{"compound": "hafnium germanate", "space_group": "I4₁/amd, #141", "method": "DD-RSH-CAM", "calculated largest Eg near the Fermi energy [eV]": 7.869, "calculated HOMO-LUMO energy gap ΔEHL [eV]": 7.869}
{"compound": "ordered Hf₀.₈Ti₀.₂S₂", "space_group": "P-3m1, #164", "method": "DD-RSH-CAM", "calculated largest Eg near the Fermi energy [eV]": 1.512, "calculated HOMO-LUMO energy gap ΔEHL [eV]": 1.512}
{"compound": "Cd₃SSe₂", "space_group": "P31m, #157", "system": "Te-on-Se substitution (TeSe) (site 2 of 2), sublattice concentration 1/12", "method": "HSE06", "calculated largest Eg near the Fermi energy [eV]": 1.696, "calculated HOMO-LUMO energy gap ΔEHL [eV]": 1.696}
{"compound": "kesterite Cu₂ZnGeTe₄", "method": "HSE06", "remark": "doubtful", "calculated largest Eg near the Fermi energy [eV]": 0.621, "calculated HOMO-LUMO energy gap ΔEHL [eV]": 0.621}
{"compound": "Mg2C", "space_group": "Fm-3m", "system": "Se substituting for Mg, 3.85% Se", "method": "DD-r2SCANH", "remark": "doubtful: the cell's symmetry or starting geometry may have kept it from a lower structure", "calculated largest Eg near the Fermi energy [eV]": 1.588, "calculated HOMO-LUMO energy gap ΔEHL [eV]": 1.588}
{"compound": "Zn₆S₂Se₃Te", "space_group": "Cm, #8", "system": "neutral vacancy on the S sublattice (VS) (site 1 of 2), 36-atom host supercell", "method": "PBEsol", "calculated largest Eg near the Fermi energy [eV]": 1.328, "calculated HOMO-LUMO energy gap ΔEHL [eV]": 1.328}
{"compound": "K4Hf5O12", "space_group": "P-3m1", "system": "neutral O vacancy (3-fold site), 42-atom cell", "method": "HSE06", "calculated largest Eg near the Fermi energy [eV]": 2.060, "calculated HOMO-LUMO energy gap ΔEHL [eV]": 1.953}
{"compound": "lithium orthoniobate", "space_group": "I-43m, #217", "system": "Ag-on-Li substitution (AgLi), sublattice concentration 1/12", "method": "WC", "calculated largest Eg near the Fermi energy [eV]": 2.845, "calculated HOMO-LUMO energy gap ΔEHL [eV]": 2.845}